formula, symmetry, method, effective density of valence states at 300 K [per cm³], distance to the next valence band of its spin [eV], distance to the valence top of the other spin [eV]
CsBiVCl6, P312, r2SCAN+U+rVV10, 7.4e+20, 0.05, 1.92
Mn3FeCr8O16, Cm, r2SCAN+U, 9.5e+20, 0.68, 0.73